| compound | symmetry | method | result |
|---|---|---|---|
| CoPd3Ge4 | Pm | r²SCAN | mean Bader effective charge QB of Co -0.02 e; mean Bader effective charge QB of Pd -0.39 e; mean Bader effective charge QB of Ge 0.30 e |
| cobalt technetium fluoride (CoTcF6) | R-3 | r²SCAN+U | mean Bader effective charge QB of Co 1.61 e; mean Bader effective charge QB of Tc 2.45 e; mean Bader effective charge QB of F -0.68 e |
| Hf-Pd-Zn compound Hf3Pd2Zn | P4mm | r²SCAN | mean Bader effective charge QB of Hf 1.03 e; mean Bader effective charge QB of Pd -1.28 e; mean Bader effective charge QB of Zn -0.34 e |
| Nb-V-Al compound NbVAl | Pnma | r²SCAN | mean Bader effective charge QB of Nb 0.08 e; mean Bader effective charge QB of V 0.20 e; mean Bader effective charge QB of Al -0.28 e |
| C8H9N3 | P2_1/c | r²SCAN+rVV10 | mean Bader effective charge QB of C 0.32 e; mean Bader effective charge QB of H 0.15 e; mean Bader effective charge QB of N -1.29 e |
| Sc-Hf-Co compound Sc4HfCo5 | P4/mmm | r²SCAN | mean Bader effective charge QB of Sc 1.43 e; mean Bader effective charge QB of Hf 1.36 e; mean Bader effective charge QB of Co -1.42 e |
| scandium niobium silicide (ScNbSi2) | P2/c | r²SCAN | mean Bader effective charge QB of Sc 1.43 e; mean Bader effective charge QB of Nb 0.85 e; mean Bader effective charge QB of Si -1.14 e |
| Li1 O6 Si2 V1 | P2_1/c | r²SCAN+U | mean Bader effective charge QB of Li 0.92 e; mean Bader effective charge QB of V 2.01 e; mean Bader effective charge QB of Si 3.34 e; mean Bader effective charge QB of O -1.60 e |
| C2H6F3NOSi | P2_1/c | r²SCAN+rVV10 | mean Bader effective charge QB of N -0.83 e; mean Bader effective charge QB of H 0.07 e; mean Bader effective charge QB of Si 3.37 e; mean Bader effective charge QB of C 0.31 e; mean Bader effective charge QB of O -0.99 e; mean Bader effective charge QB of F -0.87 e |
| Ca-Pd-Ga-Al compound Ca2Pd4Ga3Al | P-4m2 | r²SCAN | mean Bader effective charge QB of Ca 1.43 e; mean Bader effective charge QB of Pd -1.20 e; mean Bader effective charge QB of Ga 0.14 e; mean Bader effective charge QB of Al 1.53 e |
| magnesium gallium chromium nitride (Mg2GaCrN4) | Pmn2_1 | r²SCAN | mean Bader effective charge QB of Mg 1.70 e; mean Bader effective charge QB of Ga 1.62 e; mean Bader effective charge QB of Cr 1.81 e; mean Bader effective charge QB of N -1.71 e |
| Mg-Ni-Zn compound MgNi4Zn5 | P4/mmm | r²SCAN | mean Bader effective charge QB of Mg 1.52 e; mean Bader effective charge QB of Ni -0.26 e; mean Bader effective charge QB of Zn -0.10 e |